BaMo₆O₁₀ [Pnma, No. 62] by HSE06 -> magnitude of the largest Mo magnetic moment within atomic spheres 1.11 Bohr magnetons
Pb₂GeF₈ [C2/m, No. 12] by r2SCAN -> mean Pb Bader volume 21.4 Å^3, mean Ge Bader volume 5.5 Å^3, mean F Bader volume 15.2 Å^3
glassy ZrAlHfON (15.2 at.% Zr, 10.9 at.% Al, 10.1 at.% Hf, 57.4 at.% O and 6.4 at.% N) by r²SCAN+rVV10 (remark: a learned potential made the glass; this method failed its lab check; its conductivities tend to be low) -> harmonic (Allen-Feldman) thermal conductivity at 600 K 1.13 W/m·K
LiBr (lithium bromide), (11-20) film, film thickness ~8 Å by MS2 -> computed Eg (direct) 5.823 eV
Ti₅NbNi₄ [P4/mmm, No. 123] by r2SCAN -> logarithmic volume derivative of the magnetic moment 2.39, inverse volume compressibility 158 GPa
defect chalcopyrite ZnGa2Se4 [I-4], Al on Zn's site, in the growth that favours it most by r²SCAN with HSE06 band edges -> formation energy for EF in the middle of the band gap -0.05 eV
PrP₃O₉·3H₂O [P6̄, No. 174] by r2SCAN (remark: 4f levels left out) -> distance to the convex hull 30 meV per atom, crystallographic density Dx 3.03 g/cm^3 [measured: density = 2.988 g/cm³ (calculated from measured unit cell, X-ray)]
TlPuCl4 [C2/c] by r²SCAN+rVV10 -> magnetization 0.32 T